DFT results

* PdPt2Be3 (P-3m1): DFT (r2SCAN) E_hull 2 meV atom⁻¹, cohesion energy 5.19 eV/atom, DOS at the Fermi level 0.41 per eV per atom, γ_band 5.82 mJ/(mol K²), density 12.86 g/cm^3, formation enthalpy with spin-orbit coupling -0.699 eV/atom
* NbNiIrAl (#119): DFT (r2SCAN) E_hull 56 meV atom⁻¹, cohesion energy 6.07 eV/atom, DOS at the Fermi level 0.13 per eV per atom, γ_band 1.24 mJ/(mol K²), density 10.76 g/cm^3, formation enthalpy with spin-orbit coupling -0.619 eV/atom